DFT results

When Ti2CrMn5B2 (P4/mbm) is calculated with r2SCAN, the average volume per atom is 11 Å3/atom.